Computed values

Y5Co19P12 (P-62m), (10-11) surface | DFT (r2SCAN) | surface energy: 2.09 J/m²
MgZr5N6 (C2/m), (131) surface | DFT (r2SCAN) | surface energy: 1.54 J/m²
K2PrCl5 (Pnma), (210) surface | r2SCAN+rVV10 | surface energy: 0.35 J/m²
hexagonal yttrium oxide sulfide (P-3m1), (0001) surface | DFT (r2SCAN) | surface energy: 1.07 J/m²
TaZn2 (Fd-3m), (100) surface | r2SCAN+rVV10 | surface energy: 2.60 J/m²
sodium hydrogen fluoride (Pnnm), (101) surface, outermost layer F, subsurface NaH | DFT (r2SCAN) | surface energy: 0.24 J/m²
Sb3Te2 (R-3m), (01-15) surface | r2SCAN+rVV10 | surface energy: 0.38 J/m²
MgHgZn2S4 (I-42m), (103) surface | DFT (r2SCAN) | surface energy: 0.61 J/m²